| Crystal | Space group | Theory | Remark | Result |
|---|---|---|---|---|
| B2 ZrRu | - | vdW-DF2 | - | magnetic moment per formula unit 0.00 μB |
| CaBeSiO4 | I-4 | r2SCAN meta-GGA | - | magnetic moment 0.00 μB per formula unit |
| schafarzikite-type zinc antimonite | - | r2SCAN+rVV10 | - | total magnetic moment per formula unit 0.00 μB |
| C10H5F4MnO2 | P-1 | r2SCAN+rVV10 | - | magnetic moment 0.00 μB/formula unit |
| Cr2CoB2 | P4/mbm | r2SCAN+rVV10 | - | net magnetic moment per f.u. 4.60 μB |
| MgFe2O4 | Imma | r2SCAN meta-GGA | - | net magnetic moment per f.u. 0.00 μB |
| Na2AgBi | R3m | r2SCAN meta-GGA | - | magnetic moment per formula unit 0.00 μB |
| La8CoGa3 | P63mc | r2SCAN meta-GGA | - | total magnetic moment per formula unit 0.00 μB |
| SiS2 | P42/nmc | vdW-DF-cx | - | magnetic moment 0.00 μB/formula unit |
| LaMg2Ni | Cmcm | r2SCAN meta-GGA | - | total magnetic moment 0.00 μB/formula unit |
| SrMn2Ge2 | Fmmm | PBEsol+SOC | doubtful: the result may owe much to the strain of another method's geometry; another spin order may be lower | M_tot 6.57 μB per formula unit |
| HfTa5N3 | Cm | r2SCAN meta-GGA | - | magnetic moment 0.00 μB/formula unit |
| Cs2NiSe16 | P-4b2 | r2SCAN+rVV10 | - | total magnetic moment per formula unit 0.00 μB |
| Hf2Ti2VSe10 | C2/m | HSE06+D3(BJ) | another spin order may be lower | total spin moment 1.53 μB per formula unit |
| Nb3C2H | Immm | r2SCAN meta-GGA | - | magnetic moment 0.00 μB/formula unit |
| HgIn4P4S | R3m | r2SCAN meta-GGA | - | net magnetic moment 0.00 μB per formula unit |